Computed values

Calculations on tetragonal Zr3PbO8 in I-42m with r2SCAN yield a low-frequency dielectric constant of 74.7.
With r2SCAN+rVV10 and HSE06, we obtain for tetragonal Mg4MnTe5 in I-4 a low-frequency dielectric constant of 7.4.
Calculations on ZnAl3GeN5 in P1 with r2SCAN yield a low-frequency dielectric constant of 8.8.
Calculations on half-Heusler YNiBi in F-43m with r2SCAN yield a low-frequency dielectric constant of 22.5.
Calculations on monoclinic V(AsO3)(O2) in Cc with r2SCAN yield a low-frequency dielectric constant of 8.2.
With r2SCAN, we obtain for tetragonal ZnInGaTe4 in I-4 (remark: doubtful) a low-frequency dielectric constant of 11.8.
Calculations on trigonal NaLiCdO2 in P3m1 (+1.5% biaxial strain in the (11-20) plane) with r2SCAN yield a low-frequency dielectric constant of 10.2.
Calculations on monoclinic CsKAuP in P2_1/m with PBEsol (remark: doubtful) yield a low-frequency dielectric constant of 13.9.